V2Sn2S7Se (space group P3m1)
functional: PBE+D3(BJ)
remark: another spin order may be lower
magnetic moment per formula unit: 2.11 μB